First-principles data

Compound  Symmetry  Method  Total magnetic moment per formula unit [μB]
orthorhombic VMnAlB₂  Amm2  r2SCAN  0.00